Calculated properties

## pyrite-type OsS₂
DFT (r2SCAN) results
unit cell volume (Z = 4): 179.3 Å³
volume per atom: 14.94 Å³

## monoclinic CdO₄Zn (P2₁/c)
DFT (r2SCAN) results
unit cell volume: 132.6 Å³
number of formula units Z: 2

## α-Si₂W
DFT (PBEsol) results
unit cell volume: 80.47 Å³
number of formula units Z: 2

## rhombohedral KLaO₂ (R3̄m)
r2SCAN+rVV10 results
unit cell volume (hexagonal axes, Z = 3): 219.8 Å³